DFT results

YF3 (space group P-3c1); r2SCAN+SOC; unit cell volume: 275.5 Å³; number of formula units Z: 6
cubic LaOF (space group F-43m); PET-OMat-S (machine-learned potential); unit cell volume: 191.6 Å³; number of atoms in the cell: 12